hybrid DFT (HSE06) gives Be1 Cd1 Ge1 O4 (I-4) a volume of the conventional unit cell of 169.7 Å³, a number of atoms in the cell of 14 and a volume per atom of 12.12 Å³.
DFT (PBE) gives Al3 Co2 Ni1 (P-3m1) a volume of the conventional unit cell of 70.99 Å³, a number of formula units Z of 1 and a volume per atom of 11.83 Å³.
DFT (LDA) predicts that scheelite-type zirconium silicate has a cell volume V (Z = 4) of 228.1 Å³ and a volume per atom of 9.505 Å³.
DFT (PBE) gives fcc niobium a cell volume (4 atoms) of 74.89 Å³.